DFT results

Within r²SCAN, magnesium rhodium antimonide (Mg$_3$Rh$_3$Sb) (#166) is found to have a R(450 nm) of 54 %, a R(550 nm) of 61 %, a R(633 nm) of 57 % and a R(650 nm) of 56 %.
Within r²SCAN, zirconium tantalum sulfide (ZrTa$_4$S$_8$) (#194) is found to have a R(450 nm) of 33 %, a R(550 nm) of 36 %, a R(633 nm) of 37 % and a R(650 nm) of 38 %.
Within r²SCAN+rVV10, C$_{10}$H$_8$Br$_4$Cu$_2$S$_8$ (#14) is found to have a R(450 nm) of 17 %, a R(550 nm) of 14 %, a R(633 nm) of 11 % and a R(650 nm) of 10 %.
Within r²SCAN, La$_5$NiIn$_2$ intermetallic (#55) is found to have a R(450 nm) of 53 %, a R(550 nm) of 57 %, a R(633 nm) of 54 % and a R(650 nm) of 55 %.